DFT results

| formula | symmetry | method | result |
|---|---|---|---|
| Pd2P2O7 | C2/m | DFT-r2SCAN | unit cell volume 330.4 Å³; number of atoms in the cell 22; volume per atom 15.02 Å³ |
| Cd₃HgTe₆Zn₂ | Cm | HSEsol | unit cell volume (Z = 2) 763.5 Å³ |
| Co₄Pb₁₃Pr₇ | P4/m | DFT-PBE | unit cell volume (24 atoms) 645.8 Å³ |
| AgAl₂CsO₄ | P6̄m2 | SevenNet-l3i5 (machine-learned potential) | unit cell volume 108.4 Å³; number of atoms in the cell 8 |
| AsGa₂InN₂ | P3m1 | PET-MAD-S 1.6 (machine-learned potential) | volume of the conventional unit cell (Z = 1) 97.45 Å³; volume per atom 16.24 Å³ |
| Tl4OBr2 | P21/m | DFT-r2SCAN | conventional cell volume 413.3 Å³; number of formula units Z 2; volume per atom 29.52 Å³ |
| double perovskite barium indium niobate | - | DFT-HSE06 | unit-cell volume (Z = 4) 568.4 Å³ |
| B20 cobalt monosilicide | P2₁3 | DFT-r2SCAN | conventional cell volume (Z = 4) 84.00 Å³ |
| B₂CoFe₂Pt | Fmm2 | MACE-MPA-0 (machine-learned potential) | unit cell volume (Z = 4) 235.1 Å³ |
| Cs₂Ni₃Se₄ | Fmmm | DFT-HSE06 | cell volume (Z = 4) 999.4 Å³; volume per atom 27.76 Å³ |
| Na₂S₄SbSc | P2/m | DFT-PBEsol | volume of the conventional unit cell (8 atoms) 168.6 Å³; volume per atom 21.07 Å³ |
| rock-salt yttrium mononitride | Fm3̄m | DFT-r2SCAN | conventional cell volume 117.4 Å³; number of atoms in the cell 8 |